First-principles data

Crystal; Symmetry; Functional; Result
Li8USe6; R-3; DFT-r2SCAN; magnetic moment 0.00 μB/formula unit
AgTaOCl₄; #12; r²SCAN+rVV10; magnetic moment per formula unit 0.00 μB
Y₅Os₄Ge₁₀; #127; DFT-r2SCAN; magnetic moment per formula unit 0.00 μB
HgSi₁₈C₁₈; #156; DFT-r2SCAN; total magnetic moment 0.00 μB per formula unit